According to r2SCAN, Tl2Ta3O9TeF3 (P2_13) has a cell volume (72 atoms) of 1138 Å³. According to r2SCAN, NiPd8Cu2 (C2/m) has a unit cell volume of 309.8 Å³, a number of formula units Z of 2 and a volume per atom of 14.08 Å³. At the r2SCAN level, BaNiGe2 (Cmcm) shows a cell volume (Z = 4) of 348.3 Å³. At the PBE level, Cu2ZnTiSe4 (C2) shows a unit-cell volume of 366.2 Å³ and a number of formula units Z of 2. At the PBE level, Ni3Sn4 (C2/m) shows a volume of the conventional unit cell (Z = 2) of 256.8 Å³. At the PET-OMAD-S (machine-learned potential) level, defect chalcopyrite CdAl2S4 (I-4) shows a volume of the unit cell (14 atoms) of 309.3 Å³. According to PBEsol, CrLaH6 (R-3m) has a unit cell volume (hexagonal axes) of 215.0 Å³ and a number of atoms in the cell of 24. At the PBEsol level, Pd2CdIn5 (Amm2) shows a cell volume of 328.8 Å³ and a number of formula units Z of 2. At the r2SCANh level, AgHg4Br5 (Imm2) shows a volume of the unit cell of 601.8 Å³, a number of formula units Z of 2 and a volume per atom of 30.09 Å³. At the r2SCAN level, SrInGe (Pnma) shows a unit-cell volume (Z = 4) of 326.9 Å³. At the SevenNet-0 (machine-learned potential) level, Ni5AgCo (R3m) shows a unit cell volume (hexagonal axes) of 248.6 Å³ and a number of formula units Z of 3. At the PET-OMat-S (machine-learned potential) level, SbCuTe2 (P2_1/m) shows a volume of the unit cell (Z = 2) of 244.7 Å³. At the r2SCAN+D3(BJ) level, Sn2Hf2S7Te (Cm) shows a unit cell volume of 579.0 Å³ and a number of formula units Z of 2. According to r2SCAN, BaIrF6 (R-3m) has a cell volume V (hexagonal axes, Z = 3) of 353.8 Å³. According to PET-OMAD-S (machine-learned potential), AlIn4N3As2 (Cm) has a volume of the conventional unit cell of 367.4 Å³, a number of formula units Z of 2 and a volume per atom of 18.37 Å³. At the SCAN level, AuPdGe2 (Pmn2_1) shows a unit cell volume (Z = 2) of 138.4 Å³. According to PBE, SnHgCs2S4 (Fddd) has a cell volume of 2369 Å³, a number of formula units Z of 8 and a volume per atom of 37.02 Å³. According to MACE-MPA-0 (machine-learned potential), L10 PdAg has a unit-cell volume of 33.39 Å³ and a number of formula units Z of 1. At the SevenNet-l3i5 (machine-learned potential) level, SrMg2Bi2 (P-3m1) shows a unit cell volume (Z = 1) of 164.6 Å³ and a volume per atom of 32.92 Å³. According to LDA, InScY2N4 (Cmmm) has a unit-cell volume of 204.5 Å³ and a number of atoms in the cell of 16. According to r2SCAN+rVV10, BaAg2SiSe3S (P1) has a volume of the conventional unit cell of 199.8 Å³ and a number of formula units Z of 1. According to rVV10, Ge2PtS6 (C2/m) has a volume of the unit cell of 363.0 Å³, a number of atoms in the cell of 18 and a volume per atom of 20.16 Å³. At the PET-MAD-S 1.6 (machine-learned potential) level, MgAu2SiSe4 (Pmn21) shows a unit cell volume (16 atoms) of 400.7 Å³ and a volume per atom of 25.04 Å³. According to PET-OMat-S (machine-learned potential), PtTiSi (F-43m) has a volume of the unit cell of 204.9 Å³, a number of formula units Z of 4 and a volume per atom of 17.08 Å³. At the HSE06 level, MnRb2I5Br (I4mm) shows a conventional cell volume (18 atoms) of 730.2 Å³. According to r2SCAN+rVV10, titanium monoxide (P-6m2) has a unit cell volume of 19.19 Å³ and a number of atoms in the cell of 2. At the PBEsol level, ZrTeO5 (Amm2) shows a conventional cell volume (Z = 2) of 202.6 Å³. According to r2SCAN, PdMg2O4 (Cmmm) has a unit-cell volume of 151.6 Å³ and a number of formula units Z of 2. According to mBEEF, MoV3C4 (P4/mmm) has a unit cell volume (8 atoms) of 73.86 Å³. According to r2SCAN+D4, Hg2SbF7 (C2/m) has a unit cell volume of 354.6 Å³, a number of formula units Z of 2 and a volume per atom of 17.73 Å³. According to r2SCAN, Co9Mg2Y (R-3m) has a cell volume (hexagonal axes, 36 atoms) of 486.4 Å³. At the r2SCAN+rVV10 level, NiCa2N2 (C2/m) shows a volume of the unit cell (20 atoms) of 296.8 Å³.